ZrWSi (space group Pnma) by DFT (r2SCAN) → EFG V_zz (Si) -1.17 ×10²¹ V/m², EFG asymmetry (Si) 0.27
silver copper niobium selenide AgCu2NbSe4 (space group P-42m), missing Nb atom (v_Nb), at the chemical potential limit most favorable to the defect by r2SCAN+rVV10 with HSE06 band edges → defect formation energy ΔH_D,q (q = -2, E_F = E_V) 5.20 eV, defect formation energy ΔH_D,q (q = -3, E_F = E_V) 7.24 eV